Task: estimate the r2SCAN+rVV10 result for CsCdInTe3 (C2/c).
Answer: Cs 5p electron count per atom (filled states) 6.0, VBM-referenced center of mass of the occupied Cs 5p partial DOS -8.37 eV, Cd 4d electron count per atom (filled states) 10, VBM-referenced center of mass of the occupied Cd 4d partial DOS -8.07 eV, In 5s electron count per atom (filled states) 1.1 and VBM-referenced center of mass of the occupied In 5s partial DOS -5.60 eV

Q: What does r2SCAN+rVV10 give for C8H12N2O8Zn (No. 14)?
A: The C 2p electron count per atom (filled states) is 2.3, the VBM-referenced center of mass of the occupied C 2p partial DOS is -5.94 eV, the O 2p electron count per atom (filled states) is 4.9 and the VBM-referenced center of mass of the occupied O 2p partial DOS is -4.69 eV.

Q: What does r2SCAN give for LaMg5In7 (Imm2)?
A: The La 5d electron count per atom (filled states) is 2.3, the barycentre of the filled part of the La 5d band referenced to the Fermi energy is -2.10 eV, the La 4f electron count per atom (filled states) is 0.2, the barycentre of the filled part of the La 4f band referenced to the Fermi energy is -0.91 eV, the In 5s electron count per atom (filled states) is 1.4 and the barycentre of the filled part of the In 5s band referenced to the Fermi energy is -5.41 eV.

Task: estimate the r2SCAN result for SrTa2Ir2 (No. 139).
Answer: Ta 5d electron count per atom (filled states) 4.0, barycentre of the filled part of the Ta 5d band referenced to the Fermi energy -2.94 eV, Ir 5d electron count per atom (filled states) 7.9 and barycentre of the filled part of the Ir 5d band referenced to the Fermi energy -3.73 eV

Q: What does r2SCAN give for Ni2Sb3Te (Pm)?
A: The Ni 3d electron count per atom (filled states) is 8.9, the barycentre of the filled part of the Ni 3d band referenced to the Fermi energy is -2.52 eV, the Sb 5s electron count per atom (filled states) is 1.8, the barycentre of the filled part of the Sb 5s band referenced to the Fermi energy is -9.52 eV, the Sb 5p electron count per atom (filled states) is 3.3 and the barycentre of the filled part of the Sb 5p band referenced to the Fermi energy is -3.47 eV.

Q: What does r2SCAN give for Sr2Zn5Ga (Cmcm)?
A: The Zn 3d electron count per atom (filled states) is 10, the barycentre of the filled part of the Zn 3d band referenced to the Fermi energy is -7.35 eV, the Ga 4s electron count per atom (filled states) is 1.7, the barycentre of the filled part of the Ga 4s band referenced to the Fermi energy is -6.00 eV, the Ga 4p electron count per atom (filled states) is 3.3 and the barycentre of the filled part of the Ga 4p band referenced to the Fermi energy is -1.59 eV.

Task: estimate the r2SCAN result for Sc4BiAsSe2 (No. 10).
Answer: As 4s electron count per atom (filled states) 1.6, barycentre of the filled part of the As 4s band referenced to the Fermi energy -11.53 eV, As 4p electron count per atom (filled states) 4.1, barycentre of the filled part of the As 4p band referenced to the Fermi energy -3.43 eV, Se 4p electron count per atom (filled states) 4.8 and barycentre of the filled part of the Se 4p band referenced to the Fermi energy -4.93 eV

Task: estimate the r2SCAN+rVV10 result for C26H6F4N4S4 (P-1).
Answer: C 2p electron count per atom (filled states) 2.5, VBM-referenced center of mass of the occupied C 2p partial DOS -5.58 eV, H 1s electron count per atom (filled states) 0.7, VBM-referenced center of mass of the occupied H 1s partial DOS -6.68 eV, N 2p electron count per atom (filled states) 3.5 and VBM-referenced center of mass of the occupied N 2p partial DOS -3.96 eV

Q: What does r2SCAN give for Ca2La2Zn3 (No. 166)?
A: The La 5d electron count per atom (filled states) is 2.9, the barycentre of the filled part of the La 5d band referenced to the Fermi energy is -1.45 eV, the La 4f electron count per atom (filled states) is 0.2, the barycentre of the filled part of the La 4f band referenced to the Fermi energy is -0.86 eV, the Zn 3d electron count per atom (filled states) is 10 and the barycentre of the filled part of the Zn 3d band referenced to the Fermi energy is -7.20 eV.

Q: What does r2SCAN give for FeCo6Ni (No. 38)?
A: The Fe 3d electron count per atom (filled states) is 6.7, the barycentre of the filled part of the Fe 3d band referenced to the Fermi energy is -3.00 eV, the Co 3d electron count per atom (filled states) is 7.8, the barycentre of the filled part of the Co 3d band referenced to the Fermi energy is -2.73 eV, the Ni 3d electron count per atom (filled states) is 8.8 and the barycentre of the filled part of the Ni 3d band referenced to the Fermi energy is -2.31 eV.

Q: What does r2SCAN+rVV10 give for K3PbPu3Se8 (No. 166)?
A: The K 3p electron count per atom (filled states) is 6.0, the barycentre of the filled part of the K 3p band referenced to the Fermi energy is -13.91 eV, the Pb 6s electron count per atom (filled states) is 1.9, the barycentre of the filled part of the Pb 6s band referenced to the Fermi energy is -6.70 eV, the Pb 6p electron count per atom (filled states) is 1.6 and the Pu 6d electron count per atom (filled states) is 2.2.

Q: What does r2SCAN+rVV10 give for KTl2OsCl8 (P2/m)?
A: The K 3p electron count per atom (filled states) is 6.0, the VBM-referenced center of mass of the occupied K 3p partial DOS is -12.69 eV, the Tl 6s electron count per atom (filled states) is 1.9, the VBM-referenced center of mass of the occupied Tl 6s partial DOS is -3.54 eV, the Tl 6p electron count per atom (filled states) is 0.9 and the Os 5d electron count per atom (filled states) is 5.9.

Task: estimate the r2SCAN+rVV10 result for Ba2BiAlS5 (No. 36).
Answer: Ba 5p electron count per atom (filled states) 6.0, VBM-referenced center of mass of the occupied Ba 5p partial DOS -11.86 eV, Bi 6s electron count per atom (filled states) 1.9, VBM-referenced center of mass of the occupied Bi 6s partial DOS -9.54 eV, Bi 6p electron count per atom (filled states) 2.2 and Al 3p electron count per atom (filled states) 1.7

Q: What does r2SCAN give for SrCa3IrO6 (No. 5)?
A: The Ir 5d electron count per atom (filled states) is 6.7, the VBM-referenced center of mass of the occupied Ir 5d partial DOS is -3.67 eV, the O 2p electron count per atom (filled states) is 5.2 and the VBM-referenced center of mass of the occupied O 2p partial DOS is -3.45 eV.

Task: estimate the r2SCAN result for Ti2AlSn3 (No. 38).
Answer: Sn 5p electron count per atom (filled states) 2.8 and barycentre of the filled part of the Sn 5p band referenced to the Fermi energy -3.45 eV

Q: What does r2SCAN+U give for ZnNiScO4 (C2/c)?
A: The O 2p electron count per atom (filled states) is 5.1 and the VBM-referenced center of mass of the occupied O 2p partial DOS is -2.93 eV.

Task: estimate the r2SCAN result for TlCaBiO4 (Imma).
Answer: Tl 6s electron count per atom (filled states) 0.8, VBM-referenced center of mass of the occupied Tl 6s partial DOS -6.03 eV, Tl 6p electron count per atom (filled states) 0.7, VBM-referenced center of mass of the occupied Tl 6p partial DOS -3.69 eV, Bi 6s electron count per atom (filled states) 1.8 and VBM-referenced center of mass of the occupied Bi 6s partial DOS -8.34 eV

Task: estimate the r2SCAN+rVV10 result for C20H40CuN6O8 (P-1).
Answer: C 2p electron count per atom (filled states) 2.7, VBM-referenced center of mass of the occupied C 2p partial DOS -5.89 eV, O 2p electron count per atom (filled states) 4.9 and VBM-referenced center of mass of the occupied O 2p partial DOS -4.20 eV

Q: What does r2SCAN+rVV10 give for LiLaIn2Br6 (No. 14)?
A: The La 5d electron count per atom (filled states) is 1.6, the La 4f electron count per atom (filled states) is 0.2, the VBM-referenced center of mass of the occupied La 4f partial DOS is -1.83 eV, the In 5s electron count per atom (filled states) is 1.9, the VBM-referenced center of mass of the occupied In 5s partial DOS is -2.12 eV and the In 5p electron count per atom (filled states) is 0.8.

Q: What does r2SCAN give for NiPtZn2 (No. 123)?
A: The Ni 3d electron count per atom (filled states) is 9.0, the barycentre of the filled part of the Ni 3d band referenced to the Fermi energy is -1.43 eV, the Pt 5d electron count per atom (filled states) is 9.3, the barycentre of the filled part of the Pt 5d band referenced to the Fermi energy is -3.63 eV, the Zn 3d electron count per atom (filled states) is 10 and the barycentre of the filled part of the Zn 3d band referenced to the Fermi energy is -7.44 eV.

Q: What does r2SCAN+rVV10 give for MnZr4Te8 (No. 12)?
A: The Te 5p electron count per atom (filled states) is 4.4 and the barycentre of the filled part of the Te 5p band referenced to the Fermi energy is -3.21 eV.

Task: estimate the r2SCAN result for La4Pd12Si (No. 229).
Answer: Si 3p electron count per atom (filled states) 2.9 and barycentre of the filled part of the Si 3p band referenced to the Fermi energy -3.91 eV

Q: What does r2SCAN give for Ac2N2Se (No. 15)?
A: The Ac 6d electron count per atom (filled states) is 1.5, the VBM-referenced center of mass of the occupied Ac 6d partial DOS is -3.34 eV, the Ac 5f electron count per atom (filled states) is 0.4, the VBM-referenced center of mass of the occupied Ac 5f partial DOS is -2.85 eV, the N 2p electron count per atom (filled states) is 3.5 and the VBM-referenced center of mass of the occupied N 2p partial DOS is -4.13 eV.

Q: What does r2SCAN give for AcZn2VN4 (I-42m)?
A: The V 3d electron count per atom (filled states) is 3.1, the VBM-referenced center of mass of the occupied V 3d partial DOS is -3.04 eV, the N 2p electron count per atom (filled states) is 4.2 and the VBM-referenced center of mass of the occupied N 2p partial DOS is -2.58 eV.